Calculated properties

Calculations on Tl₅Cl₂Br₃ [C2/m] with PET-MAD-S 1.6 (machine-learned potential) yield a cell volume of 711.3 Å³ and a number of formula units Z of 2.
Calculations on Cd₃PbSe₂Te₂ [Pmm2] with r2SCAN yield a unit-cell volume (8 atoms) of 277.2 Å³ and a volume per atom of 34.65 Å³.
Calculations on Zr₇B₃ [P3̄m1] with r2SCAN yield a unit cell volume (Z = 2) of 350.6 Å³.
Calculations on LiK₅SbAs [R3m] with HSE03 yield a unit cell volume (hexagonal axes) of 854.9 Å³ and a number of formula units Z of 3.
With PBEsol, we obtain for RuSi [F-43m] a conventional cell volume of 145.4 Å³ and a number of atoms in the cell of 8.
With r2SCAN, we obtain for NbSnO₄ [Cm] a unit cell volume of 317.5 Å³ and a number of formula units Z of 4.
Calculations on W₂Hf₃Se₉Te [P3m1] with rVV10 yield a unit cell volume of 366.3 Å³, a number of atoms in the cell of 15 and a volume per atom of 24.42 Å³.
With r2SCAN, we obtain for Ni₂Co₂FeMn₃ [C222] (remark: doubtful: it relaxed to a cell whose proportions differ from the given one's by over 8%) a cell volume of 193.3 Å³, a number of atoms in the cell of 16 and a volume per atom of 12.08 Å³.
With vdW-DF-cx, we obtain for AlZn₂Au₄ [I4/mmm] (remark: doubtful: it relaxed to a cell whose proportions differ from the given one's by over 8%) a cell volume V of 240.2 Å³ and a number of atoms in the cell of 14.
Calculations on CaGeO₃ perovskite [Pnma] with PBEsol, at 300 K with vibrations, on the crystal relaxed again in that yield a conventional cell volume (Z = 4) of 210.8 Å³.
With HSE06, we obtain for Lu₂CS [P6₃/mmc] a unit cell volume of 141.7 Å³ and a number of formula units Z of 2.
Calculations on Pd₂Co₅Fe [P3m1] with PBEsol yield a volume of the conventional unit cell (Z = 1) of 93.81 Å³.
Calculations on Zr₃GeO₈ [P4̄3m] with r2SCAN yield a conventional cell volume of 130.0 Å³ and a number of formula units Z of 1.
Calculations on YCF₇ [I4/mcm] with r2SCAN+rVV10 yield a volume of the conventional unit cell (36 atoms) of 385.2 Å³.
Calculations on Co₆MoTi [P6̄m2] with PET-OMat-S (machine-learned potential) yield a unit cell volume of 91.63 Å³ and a number of atoms in the cell of 8.
With r2SCAN+rVV10, we obtain for RhY₉Te₈ [R3̄] a unit cell volume (hexagonal axes, 54 atoms) of 1559 Å³.